First-principles data

With DFT-r2SCAN, we obtain for Na2CaP4O12 (#125) an ω_LO,max of 1354 cm⁻¹.
With DFT-r2SCAN, we obtain for Pd3AuBi (P21/m) a plasma frequency ω_p of 4.48 eV, a square root of the mean-square Fermi velocity of 5.58 ×10⁵ m/s, an electrical resistivity times electron MFP of 14.4 ×10⁻¹⁶ Ω m², a minimum plasma frequency of 3.96 eV, a maximum plasma frequency of 5.16 eV and a ρλ product along the best axis of 11.4 ×10⁻¹⁶ Ω m².
Calculations on Hf2AuAl (#38) with DFT-r2SCAN yield a plasma frequency ω_p of 4.19 eV, a square root of the mean-square Fermi velocity of 4.04 ×10⁵ m/s, an electrical resistivity times electron MFP of 12.3 ×10⁻¹⁶ Ω m², a minimum plasma frequency of 2.85 eV, a maximum plasma frequency of 5.15 eV and a ρλ product along the best axis of 8.98 ×10⁻¹⁶ Ω m².
With DFT-r2SCAN, we obtain for calcium nitride chloride (Ca2NCl) (#166) a calculated direct gap E_g^dir of 2.71 eV.
Calculations on the Ca vacancy in scheelite-type CaZnF4 (at the chemical potential limit most favorable to the defect) with r²SCAN with HSE06 band edges yield an E_f(q = 0, E_F = E_VBM) of 4.39 eV, an E_f(q = -1, E_F = E_VBM) of 5.69 eV and an E_f(q = -2, E_F = E_VBM) of 6.67 eV.
Calculations on Hf3Cu4Ge2 (#189) with PBEsol + SOC yield a plasma frequency along the a axis of 2.3 eV and a plasma frequency ω_p along c of 2.2 eV.
With r²SCAN+U, we obtain for Mn3Cr(PO4)6 (#146) a 11 component of the elastic stiffness tensor in Voigt notation of 158 GPa, a 12 component of the elastic stiffness tensor in Voigt notation of 24.6 GPa, a 13 component of the elastic stiffness tensor in Voigt notation of 49.9 GPa, a 33 component of the elastic stiffness tensor in Voigt notation of 113 GPa, a 44 component of the elastic stiffness tensor in Voigt notation of 57.1 GPa and a 14 component of the elastic stiffness tensor in Voigt notation of -5.6 GPa.
With SevenNet-l3i5 (machine-learned potential), we obtain for ordered Sn0.25Si0.75 (#63) ((100)-plane biaxial strain: -1.5%) an average volume per atom of 23.3 Å3/atom.
With r²SCAN+rVV10 with HSE06 band edges, we obtain for Pm-3m FeCo(110) on I4/m Ba2CaWO6(112) (remark: this method failed a lab check: a barrier's change between two metals on one substrate) an n-type Schottky barrier of 0.91 eV and a p-type Schottky barrier of 3.34 eV.
Calculations on K2Li2HfSe4 (#12) with rev-vdW-DF2 (remark: doubtful: it includes the strain energy of another functional's geometry) yield an E_f of -1.35 eV atom⁻¹.
With DFT-r2SCAN, we obtain for Y4Rh7P6 (#229) a Rh–P nearest-neighbor distance of 2.49 Å and an Y–Rh nearest-neighbor distance of 2.89 Å.
With DFT-r2SCAN, we obtain for Cu5Zn (#12) an orbital-resolved DOS at E_F for Cu 3d (eV⁻¹ per Cu atom) of 0.095 and an orbital-resolved DOS at E_F for Zn 3d (eV⁻¹ per Zn atom) of 0.008.